{"compound": "ZnRhSc2", "space_group": "Fm-3m", "method": "r²SCAN", "DOS at EF [per eV per atom]": 0.56}
{"compound": "CuPdPtHf", "space_group": "I-4m2", "system": "(100) facet, 5.9 Å thick", "method": "HSE", "theoretical band-gap energy [eV]": 0.00}
{"compound": "Fm-3m YN(100) on R-3m RbLaO2(10-14)", "method": "r2SCAN+rVV10", "work of separation [J m-2]": 0.632, "closest atomic contact across the interface [Å]": 2.40, "interfacial dipole [eV]": 1.55}
{"compound": "Bi2Ir", "space_group": "Pnnm", "method": "r2SCAN+rVV10", "DOS at EF [per eV per atom]": 0.36}
{"compound": "Ag8LaTe6", "space_group": "R-3", "method": "r2SCAN+rVV10", "elastic constant C11 [GPa]": 54.2, "elastic constant C12 [GPa]": 28.9, "elastic constant C13 [GPa]": 20.1, "elastic constant C33 [GPa]": 52.9, "elastic constant C44 [GPa]": 11.2, "elastic constant C14 [GPa]": 1.8}
{"compound": "MgGeP2", "space_group": "R3m", "method": "GGA-PBEsol", "cell volume per atom [Å^3/atom]": 22.4}
{"compound": "Cu3NbTe3Se", "space_group": "R3m", "method": "r²SCAN", "remark": "signs depend on the cell's orientation", "second-order nonlinear coefficient d22 [pm/V]": 37.0, "second-order nonlinear coefficient d33 [pm/V]": -18.3, "second-order nonlinear coefficient d31 [pm/V]": 9.87}
{"compound": "ZrPbO3", "space_group": "P4mm", "system": "holes in the valence band", "method": "HSE06 with spin–orbit coupling", "Seebeck coefficient at 900 K and a carrier concentration of 1e+18 cm⁻³ [μV K⁻¹]": 647, "Seebeck coefficient at 900 K and a carrier concentration of 1e+19 cm⁻³ [μV K⁻¹]": 449, "Seebeck coefficient at 900 K and a carrier concentration of 1e+20 cm⁻³ [μV K⁻¹]": 257, "Seebeck coefficient at 900 K and a carrier concentration of 1e+21 cm⁻³ [μV K⁻¹]": 108}
{"compound": "ZrGe2O6", "space_group": "P-31m", "system": "at 600 K", "method": "r²SCAN", "frequency at which the normalised accumulated lattice thermal conductivity reaches 50% [1/cm]": 104, "frequency at which the normalised accumulated lattice thermal conductivity reaches 90% [1/cm]": 307}
{"compound": "Ge5Se2Te3", "space_group": "Cm", "system": "neutral vacant Ge site (site 5 of 5), simulation box of 30 atoms", "method": "GGA-PBEsol", "theoretical width of the largest electronic gap close to EF [eV]": 0.524, "theoretical HOMO-LUMO energy gap ΔEHL [eV]": 0.000}
{"compound": "Cu2BaSb4", "space_group": "Fddd", "method": "r2SCAN+rVV10", "net magnetic moment μ [μB/atom]": 0.00}
{"compound": "Bi4Ca4Sr3", "space_group": "Immm", "method": "r2SCAN+rVV10", "G-modulus [GPa]": 18.4, "elastic modulus [GPa]": 46.6, "negative ratio of transverse to axial strain": 0.27, "mass per unit volume [g/cm³]": 5.34, "bulk modulus [GPa]": 33.1, "elastic anisotropy (universal index)": 0.49}
{"compound": "InNiRbCl6", "space_group": "P312", "method": "r2SCAN+U+rVV10", "hull distance [meV per atom]": 25, "mass per unit volume [g/cm³]": 3.05}
{"compound": "2H-WS2", "space_group": "P63/mmc", "system": "Hf on W's site", "method": "HSE", "acceptor level (0/1-) above Ev [eV]": 0.29, "acceptor level (0/1-) below Ec [eV]": 1.30, "double acceptor level (1-/2-) above Ev [eV]": 0.86, "double acceptor level (1-/2-) below Ec [eV]": 0.72}
{"compound": "Zr5CoPt2", "space_group": "Pbam", "method": "r²SCAN", "imaginary part of the dielectric constant due to interband transitions at 0.5 eV": 106, "imaginary part of the dielectric constant due to interband transitions at 0.75 eV": 65, "imaginary part of the dielectric constant due to interband transitions at 1 eV": 46, "imaginary part of the dielectric constant due to interband transitions at 1.25 eV": 36, "imaginary part of the dielectric constant due to interband transitions at 1.5 eV": 27, "imaginary part of the dielectric constant due to interband transitions at 2 eV": 20}
{"compound": "GaAg2Sc", "space_group": "P63/mmc", "method": "r²SCAN", "cell volume per atom [Å^3/atom]": 18.5}
{"compound": "PrRbSiTe4", "space_group": "P21/m", "method": "r2SCAN+rVV10", "b-axis hole effective mass [mₑ]": 0.24, "hole effective mass mh* at 7° from [100] [mₑ]": 2.4, "effective hole mass along a direction tilted 7° from the normal to the a–b plane [mₑ]": 2.5}
{"compound": "MnN", "space_group": "F-43m", "method": "r²SCAN", "ratio of bulk modulus to shear modulus": 4.08, "compressional wave velocity [km/s]": 6.31, "transverse speed of sound [km/s]": 2.71, "vm [km/s]": 3.07, "Debye characteristic temperature [K]": 411, "κ_min [W m-1 K-1]": 1.3}
{"compound": "AuScSb2", "space_group": "P4/nmm", "method": "r²SCAN", "elastic constant C11 [GPa]": 115, "elastic constant C12 [GPa]": 75.7, "elastic constant C13 [GPa]": 68.0, "elastic constant C33 [GPa]": 85.0, "elastic constant C44 [GPa]": 20.0, "elastic constant C66 [GPa]": 30.5}
{"compound": "tin telluride (100) (Fm-3m)/yttrium nitride (100) (Fm-3m) interface", "method": "r2SCAN+rVV10 with HSE06 band edges", "band offset VBM(SnTe) − VBM(YN) [eV]": 0.907, "band offset CBM(SnTe) − CBM(YN) [eV]": 0.0974}
{"compound": "MoCo", "space_group": "P4/mmm", "system": "+1% biaxial strain in the (001) plane", "method": "GGA-PBEsol", "lowest optical phonon frequency at Γ (imaginary shown as negative) [1/cm]": 178.4}
{"compound": "Fm-3m BaF2(111) on P-3m1 ZrSe2(0001)", "method": "r2SCAN+rVV10 with HSE06 band edges", "band offset VBM(BaF2) − VBM(ZrSe2) [eV]": -3.12, "band offset CBM(BaF2) − CBM(ZrSe2) [eV]": 4.87}
{"compound": "IrLaGe2", "system": "thin (001)-oriented layer, thickness of about 9 Å, with substitution of the outermost Ir by Ni", "method": "HSE", "workfunction [eV]": 3.88}
{"compound": "Sc24NaSb6N21", "space_group": "P-31m", "method": "r²SCAN", "mass per unit volume [g/cm³]": 4.69, "atomisation energy per atom [eV/atom]": 5.97, "electronic density of states at the Fermi level N(EF) [per eV per atom]": 0.125}